Simulation summary

Calculations on K$_{7}$Pd$_{6}$Se$_{12}$BF$_{4}$ [R3m] with DFT-r2SCAN yield a magnetic moment of 0.00 μB per formula unit.

With DFT-PBEsol, we obtain for MnNi$_{5}$Fe$_{2}$ intermetallic [I4/mmm] (remark: another spin order may be lower) a total spin moment of 11.32 μB/formula unit.